First-principles data

Bi2CNb2 (space group P-3m1, trigonal)
functional: r2SCAN
formation enthalpy: -0.3 eV atom⁻¹

1L-ZrSe2 contacted by Pd (100)
functional: r²SCAN+rVV10
work per unit area to rigidly separate the interface: 1.480 J m-2
height of the monolayer above the substrate surface: 2.158 Å
contact work function: 5.182 eV
vacuum level with the sheet relative to that without it: 0.020 eV

hexagonal Cr2AlC (0001) grown on hexagonal CdS (0001)A
functional: r²SCAN+rVV10
remark: this method failed a lab check: work of separation
interfacial work of separation: 2.54 J m-2

N4SiSnZn2 (space group Pmn21, orthorhombic)
functional: r2SCAN
density: 5.90 g/cm3
energy above the convex hull of competing phases: 21 meV/atom
cohesive energy of the solid: 4.26 eV atom⁻¹

La4Sb3Te (space group I4/mmm, tetragonal)
functional: r²SCAN+rVV10
bulk modulus K: 59 GPa

Rh2As (space group Fm-3m)
functional: SCAN
atomic volume: 15 Å3/atom

Cu2ZnSnSe3S (space group Cm), holes
functional: r²SCAN + spin-orbit coupling
remark: The undoped crystal's own electrons and holes change the coefficient by 10 μV/K or more up to 10¹⁹ per cm³ at 300 K, up to 10²⁰ at 600 K and up to 10²⁰ at 900 K, and the second set's often at heavier doping and lower temperature too. Those values, of which some even have their sign reversed, hang on the gap, and on giving electrons and holes the same relaxation time. r2SCAN usually makes a gap too narrow. HSE06 gives these bands a gap of 0.68 eV
900 K Seebeck coefficient when doped to 1e+18 carriers per cubic centimeter: -57 μV K⁻¹
900 K Seebeck coefficient when doped to 1e+19 carriers per cubic centimeter: -19 μV K⁻¹
900 K Seebeck coefficient when doped to 1e+20 carriers per cubic centimeter: 217 μV K⁻¹
900 K Seebeck coefficient when doped to 1e+21 carriers per cubic centimeter: 157 μV K⁻¹

CuMg7O8 (space group P4/mmm)
functional: r²SCAN+U with the gap of HSE06, with independent particles
k_film(193 nm): 0.06
thin-film refractive index (n) at λ = 193 nm: 1.84

Ag2Fe2O5Se2Sr3 (space group I4/mmm, tetragonal)
functional: r2SCAN
distance to the convex hull: 0.0 meV/atom
cohesive energy of the solid: 4.75 eV atom⁻¹
density: 6.10 g/cm3

CeKS4Si (space group P21/m, monoclinic), (010) surface plane, outermost layer half a plane of S, subsurface KCeSiS2
functional: r²SCAN+rVV10
magnetization integrated within the sphere around each topmost Ce atom: 1.00 μB

BiMg2 (space group P4/nmm, tetragonal)
functional: r²SCAN+rVV10
400–700 nm absorption cross section per volume of a sphere in water in the small-particle limit: 13 μm²/μm³
700–1350 nm absorption cross section per volume of a sphere in water in the small-particle limit: 8.3 μm²/μm³

1L-TiS3 contacted by Pt (111)
functional: r²SCAN+rVV10
work per unit area to rigidly separate the interface: 1.42 J m-2
height of the monolayer above the substrate surface: 2.30 Å
contact work function: 5.80 eV
vacuum level with the sheet relative to that without it: -0.858 eV

Al (111) on a BP (110) substrate
functional: r²SCAN+rVV10
remark: this method failed its lab check
interfacial work of separation: 1.70 J m-2
work of adhesion Wad (at most 2γ_metal): 1.70 J m-2
wetting angle: 50 degrees

C4H8O2S2 (space group P21/c, monoclinic)
functional: r²SCAN+rVV10
electron effective mass along a direction 5° from [100]: 1.0 m0
electron effective mass at 5° from the normal to the ab plane: 2.7 m0
effective electron mass in the b direction: 3.3 m0

Cd3Mg2Se5 (space group I-4m2, tetragonal), missing Se atom, Wyckoff position 2c at (0, 0.5, 0.25)
functional: DD-RSH-CAM
transition level (2+/0) above Ev: 1.79 eV
transition level (2+/0) below Ec: 1.13 eV

C16H4Cl4N4 (space group P-1, triclinic)
functional: HSE06+D3
cell length a: 5.845 Å
lattice parameter b: 6.168 Å
c-axis length: 10.66 Å
density: 1.775 g/cm3
average nearest-neighbor distance: 1.314 Å
distance from hydrogen to the closest atom in its first coordination shell: 1.081 Å

Ni2SeY2 (space group R-3m, rhombohedral)
functional: r2SCAN
modulus of rigidity (G): 36 GPa
Young modulus: 96 GPa

defect chalcopyrite Al2Se4Zn, Ni substituting for Zn, at the defect's most favorable μ limit
functional: r²SCAN with HSE06 band edges
defect formation energy ΔHD,q (q = +2, EF = EV): 0.27 eV
defect formation energy ΔHD,q (q = +1, EF = EV): -0.21 eV
defect formation energy ΔHD,q (q = 0, EF = EV): 0.25 eV
defect formation energy ΔHD,q (q = -1, EF = EV): 2.39 eV
defect formation energy ΔHD,q (q = -2, EF = EV): 5.98 eV

Ti10CuSb5 (space group C2), neutral O interstitial, 32-atom cell
functional: PBEsol
D(E) averaged from about 0.4 eV below to about 0.4 eV above EF: 0.869 states/eV per atom

Cu2Ga2Te3Se (space group C2)
functional: r2SCAN
bandgap temperature coefficient dE_g/dT at room temperature: -0.26 meV/K
energy gap shift due to zero-point motion: -39 meV
total bandgap shift (zero-point + thermal) at room temperature: -92 meV
change in band gap from 0 to 300 K: -53 meV
⟨ε∞⟩: 11.20

CaCs2O12P4 (space group I-4, tetragonal)
functional: r2SCAN
distance to the convex hull: 34 meV/atom
cohesive energy of the solid: 5.25 eV atom⁻¹
density: 3.33 g/cm3

As2Be2CsRb (space group Cm, monoclinic)
functional: r²SCAN+rVV10
Vzz(Cs): 6.32 ×10²¹ V/m²
EFG asymmetry parameter η at the Cs site: 0.12
magnitude of the Cs quadrupole coupling constant: 0.524 MHz
highest Cs NQR frequency: 0.112 MHz
Vzz(Rb): 2.80 ×10²¹ V/m²
EFG asymmetry parameter η at the Rb site: 0.17

GdTaGe (space group P4/nmm)
functional: r2SCAN
atomic volume: 21 Å3/atom

K2CaBr4 (space group Pbam)
functional: r2SCAN
modulus of rigidity (G): 8 GPa
Young modulus: 21 GPa

InSbSe4 (space group P-1, triclinic)
functional: HSE06+D3(BJ)
D(E) averaged from about 0.4 eV below to about 0.4 eV above EF: 0.294 states/eV per atom

CaCoGe2Ni (space group I-4m2, tetragonal)
functional: r2SCAN
net magnetization: 0.0 μ_B/atom

Ge3Ti5 (space group I4/mcm, tetragonal)
functional: r2SCAN
net magnetization: 0.0 μ_B/atom

hexagonal ZnO (0001)A grown on hexagonal WS2 (0001)
functional: r²SCAN+rVV10
interfacial work of separation: 0.59 J m-2
minimum atom–atom distance between film and substrate: 2.59 Å
interface dipole potential: 0.52 eV

O12P2SScTa (space group Cc, monoclinic)
functional: r2SCAN
E_coh with spin-orbit coupling: 5.83 eV atom⁻¹

HfPt3S6Se2 (space group P3m1, trigonal)
functional: DSH
calculated Eg (direct): 1.435 eV

CuBO2 (space group I-42d), holes
functional: HSE06 + spin-orbit coupling
remark: The holes are so heavy that they may hop rather than move in bands, which the calculation assumes
600 K Seebeck coefficient when doped to 1e+18 carriers per cubic centimeter: 893 μV K⁻¹
600 K Seebeck coefficient when doped to 1e+19 carriers per cubic centimeter: 694 μV K⁻¹
600 K Seebeck coefficient when doped to 1e+20 carriers per cubic centimeter: 496 μV K⁻¹
600 K Seebeck coefficient when doped to 1e+21 carriers per cubic centimeter: 298 μV K⁻¹

ZnxCd1−xS (x = 0.5)/In0.5625Al0.4375As0.3125P0.6875 heterojunction, (110) orientation, at the in-plane lattice constant of Ge0.96875Sn0.03125
functional: HSE06 + spin-orbit coupling
barrier height for holes going from the first layer to the second layer: -1.025 eV
calculated energy gap of the first layer: 2.495 eV
calculated energy gap of the second layer: 1.892 eV